r2SCAN+rVV10 gives NiTeSe₅ (P2₁, No. 4) a volume of the unit cell of 1735 Å³, a number of atoms in the cell of 70 and a volume per atom of 24.79 Å³.
PET-OMAD-S+D3(BJ) (machine-learned potential) gives GeO₂ (C2/c, No. 15) a volume of the unit cell of 353.5 Å³, a number of formula units Z of 8 and a volume per atom of 14.73 Å³.
PBE+D3(BJ) gives ZnSnO₃ (R32, No. 155) a volume of the unit cell (hexagonal axes, Z = 6) of 353.7 Å³.
r2SCAN+rVV10 predicts that Cd₃Zn₅Br₁₆ (C2, No. 5) has a volume of the unit cell of 2890 Å³, a number of formula units Z of 4 and a volume per atom of 30.10 Å³.
HSE06 gives RbBaAsO4 (C2/m) a volume of the unit cell (28 atoms) of 489.4 Å³.
LDA predicts that Ti (P6/mmm, No. 191) has a volume of the unit cell (3 atoms) of 47.47 Å³.
r²SCAN gives Th2MgCu2P4 (R-3m) a volume of the unit cell (hexagonal axes, 27 atoms) of 545.1 Å³.
EAM (force field) predicts that CoPd₃ (Cmmm, No. 65) has a volume of the unit cell of 111.8 Å³ and a number of formula units Z of 2.
r²SCAN gives AlB2-type BaGa2 (P6/mmm) a volume of the unit cell of 86.61 Å³ and a number of atoms in the cell of 3.
HSE06+D3(BJ) predicts that Al₂GaP₃Ge₃S₃ (P31m, No. 157) has a volume of the unit cell of 251.4 Å³ and a number of atoms in the cell of 12.
r2SCAN+D4 gives Sc₂CI₂ (R3̄m, No. 166) a volume of the unit cell (hexagonal axes, Z = 3) of 350.6 Å³.
PBEsol gives Fe₃Pt (P2/m, No. 10) a volume of the unit cell of 50.43 Å³ and a number of atoms in the cell of 4.
MACE-MPA-0 (machine-learned potential) gives TiBi2Sb (Cmc21) a volume of the unit cell of 405.3 Å³ and a number of formula units Z of 4.
PET-OMat-S (machine-learned potential) gives RuRh₃Au₄ (C222, No. 21) a volume of the unit cell of 254.1 Å³ and a number of atoms in the cell of 16.
PET-MAD-S 1.6 (machine-learned potential) gives Ca₃Y₃As₂PS₃ (Cm, No. 8) a volume of the unit cell (24 atoms) of 578.6 Å³.
r²SCAN gives Rb₂NpO₄(O₂) (Immm, No. 71) a volume of the unit cell of 347.9 Å³ and a number of formula units Z of 2.